| crystal | symmetry | functional | conventional cell volume (16 atoms) [Å³] |
|---|---|---|---|
| AsBi3NbTa3 | #8 | PET-OMAD-S (machine-learned potential) | 337.0 |